HSE06 gives PuNTe (P4/nmm) (remark: another spin order may be lower) a net magnetic moment of 3.56 μB per formula unit.

r2SCAN gives Ni4SiB (Pnma) a net magnetic moment of 0.00 μB per formula unit.

PBEsol gives SrCuMnAs2 (I-4m2) a net magnetic moment of 3.71 μB per formula unit.

r2SCAN+rVV10 predicts that TiZr2S6 (P-31m) has a net magnetic moment of 0.00 μB per formula unit.